| Compound | Symmetry | Case | Method | Result | experimental value |
|---|---|---|---|---|---|
| CaPdNiP2 | I-4m2 | +3.6% uniaxial strain along [001] | PBEsol+DMFT | Sommerfeld coefficient γ 6.625 mJ/(mol K²) | - |
| V5WRh2 | Amm2 | - | r2SCAN | distance to the convex hull 78 meV/atom; cohesion energy 5.53 eV atom⁻¹; electronic density of states at the Fermi level N(EF) 0.93 per eV per atom; unenhanced Sommerfeld coefficient γ 17.52 mJ/(mol K²); density 9.81 g/cm^3; energy of formation including the spin-orbit interaction -0.250 eV atom⁻¹ | - |
| Zr4C2BiS | P-6m2 | - | r2SCAN | distance to the convex hull 3 meV/atom; cohesion energy 6.56 eV atom⁻¹; electronic density of states at the Fermi level N(EF) 0.31 per eV per atom; unenhanced Sommerfeld coefficient γ 5.76 mJ/(mol K²); density 7.64 g/cm^3; energy of formation including the spin-orbit interaction -1.145 eV atom⁻¹ | - |
| WVN2 | P-6 | - | PBEsol+DMFT | Sommerfeld coefficient γ 5.528 mJ/(mol K²) | - |
| HfZrTiNi3PdAs4 | Pm | - | r2SCAN | distance to the convex hull 21 meV/atom; cohesion energy 5.02 eV atom⁻¹; electronic density of states at the Fermi level N(EF) 0.13 per eV per atom; unenhanced Sommerfeld coefficient γ 3.5 mJ/(mol K²); density 8.47 g/cm^3; energy of formation including the spin-orbit interaction -0.813 eV atom⁻¹ | - |
| Ti3Bi | Pm-3n | - | PBEsol+DMFT | Sommerfeld coefficient γ 25.604 mJ/(mol K²) | - |
| CoZn3 | I4/mmm | lattice fixed to that of CoNi3 | PBEsol+DMFT | Sommerfeld coefficient γ 4.872 mJ/(mol K²) | - |
| CaRuO3 | R-3c | - | PBEsol+DMFT | Sommerfeld coefficient γ 23.790 mJ/(mol K²) | CaRuO3 (Pnma): Sommerfeld coefficient 84 mJ/(mol K²) (fit between 3 and 10 K) |
| Pt3CuAu2 | P-3m1 | - | r2SCAN | distance to the convex hull 48 meV/atom; cohesion energy 4.68 eV atom⁻¹; electronic density of states at the Fermi level N(EF) 0.46 per eV per atom; unenhanced Sommerfeld coefficient γ 6.54 mJ/(mol K²); density 18.7 g/cm^3; energy of formation including the spin-orbit interaction -0.046 eV atom⁻¹ | - |
| Mg4NiO5 | R-3m | - | harmonic phonons (r2SCAN+U, with PBEsol+U's Born charges) | ratio of upper to lower edge of the lowest phonon band gap (r2SCAN+U, 1 if no gap) 1; E_ZPE (r²SCAN+U) 71.8 meV/atom; vibrational entropy at 298 K (r2SCAN+U) 144 J/(mol K); phonon heat capacity at 298 K in the harmonic approximation (r2SCAN+U) 187 J/(mol K) | - |
| AgCu2PSe4 | I-42m | - | r2SCAN, quasi-harmonic to first order, at constant pressure, with the electrons' part, if any | CP (r²SCAN, T = 300 K) 189.6 J/(mol K) | - |
| KMnN2 | Cmce | - | r2SCAN | distance to the convex hull 22 meV/atom; cohesion energy 3.79 eV atom⁻¹; electronic density of states at the Fermi level N(EF) 0.20 per eV per atom; unenhanced Sommerfeld coefficient γ 1.84 mJ/(mol K²); density 3.23 g/cm^3 | - |